YNb$_{3}$Se$_{6}$ (space group P6$_{3}$/mcm) was studied in r2SCAN + spin-orbit coupling, where its spin-orbit-induced spin splitting in the valence band equals 0.00 meV, its linear-in-k valence-band spin-splitting parameter equals 0.00 eV Å, its conduction-electron spin splitting equals 0.00 meV and its spin-splitting parameter α of the conduction band equals 0.00 eV Å. C$_{17}$H$_{12}$Mn$_{2}$O$_{5}$ (space group Pmn2$_{1}$) was studied in r2SCAN + spin-orbit coupling, where its spin-orbit-induced spin splitting in the valence band equals 0.00 meV and its conduction-electron spin splitting equals 0.00 meV.